Simulation summary

Crystal, Space group, Theory, Remark, Result
Sn7C, P-43m, PET-OMAD-S (machine-learned potential), -, constant-pressure heat capacity at 300 K 187.44 J/(mol K); entropy (298.15 K) 320.72 J/(mol K)
Sr3BaLi4P4, #12, PBEsol, -, constant-pressure heat capacity at 300 K 272.9 J/(mol K); entropy (298.15 K) 362.4 J/(mol K)
Ru2ZrGe, #123, PBEsol, doubtful: the result may have an error that comes from the set-up or the analysis, constant-pressure heat capacity at 300 K 94.92 J/(mol K); entropy (298.15 K) 123.64 J/(mol K)
Mg2CaPAs, #156, PBEsol, -, constant-pressure heat capacity at 300 K 115.65 J/(mol K); entropy (298.15 K) 140.30 J/(mol K); mean long-wavelength refractive index 2.939
Ba2CaTe3, P-3m1, PBEsol, -, constant-pressure heat capacity at 300 K 149.58 J/(mol K); entropy (298.15 K) 282.66 J/(mol K); mean long-wavelength refractive index 2.565
ScRbSe2, #166, PBEsol, -, constant-pressure heat capacity at 300 K 97.88 J/(mol K); entropy (298.15 K) 155.20 J/(mol K); mean long-wavelength refractive index 2.596
Sc4SbAs3, #221, PBEsol, "doubtful: differences from other cells or methods may come from unequal k-meshes, smearings or other settings", constant-pressure heat capacity at 300 K 189.52 J/(mol K); entropy (298.15 K) 249.84 J/(mol K)
B2 CuSc, -, PBEsol, -, constant-pressure heat capacity at 300 K 49.58 J/(mol K); entropy (298.15 K) 74.04 J/(mol K)